DFT results

According to DFT (r2SCAN), (NH4)2In2B2P4O16(OH)2 (P-1) has a field gradient Vzz (N) of -0.39 ×10²¹ V/m², a field gradient's asymmetry (N) of 0.88, a quadrupole coupling size (N) of 0.195 MHz, a highest NQR line (N) of 0.189 MHz, a field gradient Vzz (In) of 2.13 ×10²¹ V/m² and a field gradient's asymmetry (In) of 0.58.
At the DFT (r2SCAN) level, Ba4Zn5Ge29 (F-43m) shows a density of 5.25 g/cm³, an energy above competing phases of 73 meV/atom, a cohesive energy of 3.51 eV/atom and a states at Fermi level of 0.32 per eV per atom.
According to MS1, CAl4Cl6O (R3m) (remark: doubtful) has a hole mass (harmonic mean over directions) of 1.502 m_e.
At the r2SCAN+rVV10 level, V3WSe8 (Cm) (at 300 K) shows a lattice thermal conductivity (a) of 2.1 W/(m K), a lattice thermal conductivity (b) of 31 W/(m K) and a lattice thermal conductivity (c) of 17 W/(m K).
According to r2SCAN+rVV10, Cd4BeTe5 (I-4m2) has a bulk modulus of 45 GPa.
At the r2SCAN+rVV10 level, Hg2(HF)(OH)2F2 (P21) shows a net magnetic moment of 0.00 μB per atom.
According to DFT (r2SCAN), the (001) facet of Ba6Si2O (P21/c) (O-terminated, with 2 Ba beneath, from the bulk band edges) has a surface electron affinity of 1.87 eV.
According to DFT (r2SCAN), NbFeRhPt (Pmmm) has a nearest neighbours (Fe–Pt) of 2.71 Å and a nearest neighbours (Nb–Rh) of 2.71 Å.
According to DFT (r2SCAN), CaAgAu2Zn4 (R-3m) has a colour CIELAB (L*) of 90, a colour CIELAB (a*) of -2, a colour CIELAB (b*) of 10 and a colour CIELAB (C*) of 10.
According to DFT (r2SCAN), Pr6Si4S17 (P-1) has a distance to the next valence band of 0.00 eV.
At the hybrid DFT (HSE06) level, a N dopant on an O site (N_{O}) in zinc aluminate spinel (Fd-3m) shows a transition level above valence band (+2/+1) of 0.87 eV, a transition level below conduction band (+2/+1) of 5.11 eV, a transition level above valence band (+1/0) of 1.09 eV, a transition level below conduction band (+1/0) of 4.90 eV, a transition level above valence band (0/-1) of 2.16 eV and a transition level below conduction band (0/-1) of 3.82 eV.
At the DFT (LDA) level, the (10-10) facet of YbZnPb (P63mc) (8.1 Å film) (remark: doubtful: it includes the strain energy of another functional's geometry) shows a surface energy of 1.24 J/m².